When CaYMgZn (space group P4mm, tetragonal) is calculated with r2SCAN, the Vzz at the Ca nucleus is -0.50 ×10²¹ V/m², the EFG asymmetry parameter η at the Ca site is 0.00, the Ca NQCC (absolute value) is 0.496 MHz and the highest nuclear quadrupole resonance frequency of calcium is 0.106 MHz.
When SnVBr4 (space group P2/m, monoclinic) is calculated with r²SCAN+U+rVV10, the Vzz at the Sn nucleus is -3.42 ×10²¹ V/m², the EFG asymmetry parameter η at the Sn site is 0.74, the Vzz at the V nucleus is 0.43 ×10²¹ V/m², the EFG asymmetry parameter η at the V site is 0.23, the V NQCC (absolute value) is 0.537 MHz and the highest nuclear quadrupole resonance frequency of vanadium is 0.114 MHz.
We ran r2SCAN on Sc6PdGa3 (space group P2_1/m, monoclinic) and found that its Vzz at the Pd nucleus is 2.16 ×10²¹ V/m², its EFG asymmetry parameter η at the Pd site is 0.87, its Pd NQCC (absolute value) is 34.5 MHz and its highest nuclear quadrupole resonance frequency of palladium is 9.31 MHz.
When Bi3AsTe2 (space group C2/c) is calculated with r²SCAN+rVV10, the Vzz at the As nucleus is 5.01 ×10²¹ V/m², the EFG asymmetry parameter η at the As site is 0.03, the As NQCC (absolute value) is 37.7 MHz and the highest nuclear quadrupole resonance frequency of arsenic is 18.8 MHz.
We ran r2SCAN on BaLaAuSi3 (space group Fmmm, orthorhombic) and found that its Vzz at the Ba nucleus is -5.13 ×10²¹ V/m², its EFG asymmetry parameter η at the Ba site is 0.90, its Ba NQCC (absolute value) is 29.3 MHz, its highest nuclear quadrupole resonance frequency of barium is 16.5 MHz, its Vzz at the La nucleus is -1.62 ×10²¹ V/m² and its EFG asymmetry parameter η at the La site is 0.02.
We ran r²SCAN+rVV10 on Ba2UTiS6 (space group C2/m) and found that its Vzz at the Ba nucleus is -3.76 ×10²¹ V/m², its EFG asymmetry parameter η at the Ba site is 0.65, its Ba NQCC (absolute value) is 21.5 MHz, its highest nuclear quadrupole resonance frequency of barium is 11.5 MHz, its Vzz at the Ti nucleus is 3.19 ×10²¹ V/m² and its EFG asymmetry parameter η at the Ti site is 0.36.
We ran r²SCAN+rVV10 on C12H12AgK5N2O22S4 (space group P-1, triclinic) and found that its Vzz at the Ag nucleus is -13.4 ×10²¹ V/m², its EFG asymmetry parameter η at the Ag site is 0.78, its Vzz at the N nucleus is -2.19 ×10²¹ V/m², its EFG asymmetry parameter η at the N site is 0.79, its N NQCC (absolute value) is 1.08 MHz and its highest nuclear quadrupole resonance frequency of nitrogen is 1.02 MHz.
We ran r²SCAN+rVV10 on YCu2Sb2O4Se2 (space group I4/mmm, tetragonal) and found that its Vzz at the Y nucleus is -4.11 ×10²¹ V/m², its EFG asymmetry parameter η at the Y site is 0.00, its Vzz at the Cu nucleus is 1.62 ×10²¹ V/m², its EFG asymmetry parameter η at the Cu site is 0.00, its Cu NQCC (absolute value) is 8.63 MHz and its highest nuclear quadrupole resonance frequency of copper is 4.31 MHz.